Computed values

- MgZnHfO4 (Cm): GGA-PBEsol unit cell volume (14 atoms) 180.2 Å³
- ordered Cs0.5K0.5I (Fm-3m): r2SCAN+rVV10 unit cell volume 687.0 Å³, number of atoms in the cell 16
- Zr3P2Te2 (R-3m): r2SCAN+rVV10 unit cell volume (hexagonal axes, Z = 6) 982.4 Å³
- Cd4Hg2SeTe5 (Cm): GGA-PBEsol unit cell volume (24 atoms) 800.2 Å³, volume per atom 33.34 Å³
- TiTaCr2C3 (Cm): GGA-PBEsol unit cell volume (14 atoms) 146.2 Å³
- Ta2Ni3Rh3 (Pmmm): r²SCAN unit cell volume (Z = 1) 106.3 Å³
- zinc blende ZnS (F-43m): Stillinger-Weber (force field) unit cell volume (Z = 4) 158.0 Å³
- CaIr2O5 (P21/m): r²SCAN unit cell volume 732.8 Å³, number of atoms in the cell 64